DFT results

Calculations on Ba9Te2Se [C2/m, No. 12] with PBEsol yield a volume of the conventional unit cell of 1273 Å³ and a number of atoms in the cell of 24. With mBEEF, we obtain for Mg3HfPd4 [P4/mmm, No. 123] a cell volume V of 130.0 Å³ and a number of formula units Z of 1.